amorphous Si0.61Mg0.28Al0.11O1.665
functional: r²SCAN+rVV10
remark: a learned potential made the glass
vibrational entropy at 300 K: 1.74 k_B per atom
zero-point energy: 96.2 meV/atom

BaIr12B6 in R-3m
functional: r²SCAN
energy above hull: 31 meV/atom
cohesive energy: 6.83 eV/atom
states at Fermi level: 0.69 per eV per atom
unenhanced Sommerfeld coefficient: 31.2 mJ/(mol K²)
density: 16.66 g/cm³
formation energy with spin-orbit coupling: -0.248 eV/atom

TaNbWMo in F-43m
functional: PBEsol+DMFT
electronic heat capacity coefficient γ: 5.452 mJ/(mol K²)

CuNiCrO4 in Imma, orthorhombic
functional: r²SCAN+U
energy above hull: 27 meV/atom
states at Fermi level: 0.25 per eV per atom
unenhanced Sommerfeld coefficient: 4.20 mJ/(mol K²)
density: 5.66 g/cm³